GGA-PBEsol gives Tl2FBr (space group P4/mmm) a cell volume (4 atoms) of 120.2 Å³.